First-principles data

W<sub>2</sub>Mo<sub>2</sub>CrN<sub>5</sub> in P3m1; PBEsol+DMFT; γ 33.22 mJ/(mol K²)
TiTe in I4<sub>1</sub>md; PBEsol+DMFT; γ 0.838 mJ/(mol K²)
Heusler ScCo<sub>2</sub>Sn, (001) biaxial strain, ε = +3%; PBEsol+DMFT; γ 27.180 mJ/(mol K²)
CoTe<sub>5</sub> in P2/m, at 1 GPa; PBEsol+DMFT; γ 10.260 mJ/(mol K²)
Ta<sub>3</sub>Rh in Pm-3n; PBEsol+DMFT; γ 4.428 mJ/(mol K²)
BaRuO<sub>3</sub> in P6<sub>3</sub>mc, (10-10) biaxial strain, ε = +3%; PBEsol+DMFT; γ 17.175 mJ/(mol K²)
Co<sub>4</sub>AgSe<sub>8</sub>(001) slab in F-43m, thickness t = 5.0 Å; PBEsol+DMFT; γ 45.23 mJ/(mol K²)
C15 LaNi<sub>2</sub> in Fd-3m; PBEsol+DMFT; γ 3.483 mJ/(mol K²); vs observed: LaNi2 (phase not stated): Sommerfeld coefficient = 12.519 mJ/(mol K²) (low-temperature heat capacity)
beta-MoGe<sub>2</sub>; PBEsol+DMFT; γ 1.344 mJ/(mol K²)
VCuO<sub>2</sub> in P6<sub>3</sub>/mmc; PBEsol+DMFT; γ 13.956 mJ/(mol K²)
IrRh3In4 in Im-3m; PBEsol+DMFT; γ 9.736 mJ/(mol K²)
Ni<sub>4</sub>Au in C2/m; PBEsol+DMFT; γ 134.15 mJ/(mol K²)
Fe<sub>3</sub>Ir in P6<sub>3</sub>/mmc, (0001) biaxial strain, ε = -1.5%; PBEsol+DMFT; γ 15.392 mJ/(mol K²)
RuWO<sub>5</sub> in Amm2; PBEsol+DMFT; γ 5.803 mJ/(mol K²)
Mn<sub>2</sub>Fe<sub>3</sub>Co<sub>2</sub> in I4mm; PBEsol+DMFT; γ 60.739 mJ/(mol K²)
Pt2PdSe6 in P-31m; PBEsol+DMFT; γ 4.995 mJ/(mol K²)